When orthorhombic molybdenum(III) bromide (MoBr3) [No. 70] is calculated with r2SCAN+U+rVV10, the maximum altermagnetic splitting ΔE_max is 0.23 eV, the avg. altermagnetic splitting ΔE_avg is 0.041 eV and the E(lowest non-altermagnetic order) − E(lowest altermagnetic order) is 1.2 meV per magnetic atom.

When orthorhombic Br4 Fe1 Na1 [No. 19] is calculated with r2SCAN+U+rVV10, the maximum altermagnetic splitting ΔE_max is 0.09 eV, the avg. altermagnetic splitting ΔE_avg is 0.009 eV and the E(lowest non-altermagnetic order) − E(lowest altermagnetic order) is 2.6 meV per magnetic atom.

We ran r2SCAN+U on tetragonal Ni1 O4 U1 [No. 109] and found that its maximum altermagnetic splitting ΔE_max is 0.41 eV, its avg. altermagnetic splitting ΔE_avg is 0.058 eV and its E(lowest non-altermagnetic order) − E(lowest altermagnetic order) is 0.3 meV per magnetic atom.

We ran r2SCAN on monoclinic Cr3 Mg1 S4 [No. 15] and found that its maximum altermagnetic splitting ΔE_max is 0.21 eV, its avg. altermagnetic splitting ΔE_avg is 0.046 eV and its E(lowest non-altermagnetic order) − E(lowest altermagnetic order) is 9.8 meV per magnetic atom.

When CuVMoI6 [Fdd2] is calculated with r2SCAN+U+rVV10, the maximum altermagnetic splitting ΔE_max is 0.14 eV, the avg. altermagnetic splitting ΔE_avg is 0.023 eV and the E(lowest non-altermagnetic order) − E(lowest altermagnetic order) is 0.7 meV per magnetic atom.

When NdFeO3 [R-3c] is calculated with r2SCAN+U, the maximum altermagnetic splitting ΔE_max is 0.10 eV, the avg. altermagnetic splitting ΔE_avg is 0.019 eV and the E(lowest non-altermagnetic order) − E(lowest altermagnetic order) is 74.1 meV per magnetic atom.

We ran r2SCAN on ZrReO4 [I41md] and found that its maximum altermagnetic splitting ΔE_max is 0.49 eV, its avg. altermagnetic splitting ΔE_avg is 0.113 eV and its E(lowest non-altermagnetic order) − E(lowest altermagnetic order) is 30.2 meV per magnetic atom.

We ran r2SCAN+U on monoclinic Fe2 O5 P1 [No. 15] and found that its maximum altermagnetic splitting ΔE_max is 0.55 eV, its avg. altermagnetic splitting ΔE_avg is 0.194 eV and its E(lowest non-altermagnetic order) − E(lowest altermagnetic order) is 25.5 meV per magnetic atom.

We ran r2SCAN+U on tetragonal strontium copper borate (SrCu2(BO3)2) [No. 121] and found that its maximum altermagnetic splitting ΔE_max is 0.18 eV, its avg. altermagnetic splitting ΔE_avg is 0.045 eV and its E(lowest non-altermagnetic order) − E(lowest altermagnetic order) is 0.2 meV per magnetic atom.